Ga5 Mn1 Sc2 [I4/mmm] was studied in r2SCAN, where its convex hull distance ΔE$_{hull}$ equals 50 meV/atom, its cohesion energy equals 3.66 eV/atom, its DOS at the Fermi level equals 0.41 per eV per atom, its band-structure Sommerfeld coefficient γ$_{band}$ equals 7.68 mJ/(mol K²) and its theoretical density equals 6.08 g/cm3.
Within PBEsol+DMFT, Co8 Nb1 W1 [P4/m] is found to have an electronic specific heat coefficient C$_{el}$/T of 76.37 mJ/(mol K²).
Fe2 Ir1 W1 [I$\bar{4}$m2] was studied in r2SCAN, where its convex hull distance ΔE$_{hull}$ equals 152 meV/atom, its cohesion energy equals 6.12 eV/atom, its DOS at the Fermi level equals 0.72 per eV per atom, its band-structure Sommerfeld coefficient γ$_{band}$ equals 6.76 mJ/(mol K²), its theoretical density equals 15.17 g/cm3 and its formation enthalpy with spin-orbit coupling equals -0.010 eV/atom.
Within r2SCAN, Ba3 Ca1 O9 Pt2 [C2/c] is found to have a convex hull distance ΔE$_{hull}$ of 3 meV/atom, a cohesion energy of 5.04 eV/atom, a DOS at the Fermi level of 0.44 per eV per atom, a band-structure Sommerfeld coefficient γ$_{band}$ of 15.8 mJ/(mol K²), a theoretical density of 7.30 g/cm3 and a formation enthalpy with spin-orbit coupling of -2.060 eV/atom.
Within PBEsol+DMFT, a film, in (001) orientation, of Ge1 Mn1 Zr1 (about 14 Å thick (on the ordered crystal's own axes), with Hf for the outermost Zr) is found to have an electronic specific heat coefficient C$_{el}$/T of 14.451 mJ/(mol K²).
Within PET-OMAD-S (machine-learned potential), Cr3Si-type Zr$_{3}$Hg is found to have a frequency of the lowest Γ-point optical mode (negative values denote imaginary frequencies) of 80.05 1/cm, a coefficient of linear expansion at room temperature averaged over the three principal axes of 9.627 ×10⁻⁶ K⁻¹, a Grüneisen constant γ at room temperature of 1.647, a constant-pressure heat capacity at room temperature of 98.08 J/(mol K) and a 298.15 K entropy of 158.68 J/(mol K).
Rh3NiAl2 [P4/mmm] was studied in PBEsol+DMFT, where its electronic specific heat coefficient C$_{el}$/T equals 36.018 mJ/(mol K²).
Hf3 Pd2 Zn1 [P4mm] was studied in r2SCAN, where its convex hull distance ΔE$_{hull}$ equals 43 meV/atom, its cohesion energy equals 5.30 eV/atom, its DOS at the Fermi level equals 0.54 per eV per atom, its band-structure Sommerfeld coefficient γ$_{band}$ equals 7.56 mJ/(mol K²), its theoretical density equals 12.54 g/cm3 and its formation enthalpy with spin-orbit coupling equals -0.507 eV/atom.
Within r2SCAN+U, Ag1 Cu1 F6 Ni1 [P$\bar{3}$1c] is found to have a vibrational contribution to the entropy at 50 K of 21.6 J/(mol K), a vibrational contribution to the entropy at 100 K of 67.5 J/(mol K), a vibrational contribution to the entropy at 200 K of 159.3 J/(mol K), a vibrational contribution to the entropy at 298 K of 231.3 J/(mol K), a vibrational contribution to the entropy at 600 K of 376.2 J/(mol K) and a vibrational contribution to the entropy at 1000 K of 487.8 J/(mol K).
Within r2SCAN, potassium metavanadate (KVO3) [Pbcm] is found to have a constant-volume heat capacity at 50 K of 27.0 J/(mol K), a constant-volume heat capacity at 100 K of 54.0 J/(mol K), a constant-volume heat capacity at 200 K of 81.0 J/(mol K), a constant-volume heat capacity at 298 K of 95.5 J/(mol K), a constant-volume heat capacity at 600 K of 114.0 J/(mol K) and a constant-volume heat capacity at 1000 K of 120.5 J/(mol K).
Within r2SCAN, Au1 Ga2 Sr8 [Cm] is found to have a convex hull distance ΔE$_{hull}$ of 90 meV/atom, a cohesion energy of 2.39 eV/atom, a DOS at the Fermi level of 0.62 per eV per atom, a band-structure Sommerfeld coefficient γ$_{band}$ of 16.2 mJ/(mol K²), a theoretical density of 3.73 g/cm3 and a formation enthalpy with spin-orbit coupling of -0.262 eV/atom.
Within r2SCAN, Cu4 Hf3 Si2 [P$\bar{6}$2m] is found to have a constant-volume heat capacity at 50 K of 55.8 J/(mol K), a constant-volume heat capacity at 100 K of 129.6 J/(mol K), a constant-volume heat capacity at 200 K of 188.1 J/(mol K), a constant-volume heat capacity at 298 K of 206.1 J/(mol K), a constant-volume heat capacity at 600 K of 219.6 J/(mol K) and a constant-volume heat capacity at 1000 K of 222.3 J/(mol K).